First-principles data

r²SCAN run on η-MgZn2 (space group P63/mmc) finished: highest phonon energy = 33 meV
PBEsol + SOC run on TiIrPtZn (space group I-4m2) finished: highest phonon energy = 38 meV
PBEsol + SOC run on La5PtSe4 (space group I4/mmm) finished: highest phonon energy = 23 meV
r²SCAN run on Ti5Si3C (space group P63/mcm) finished: highest phonon energy = 86 meV
r²SCAN run on HoCd3 (space group Cmcm) finished: highest phonon energy = 18 meV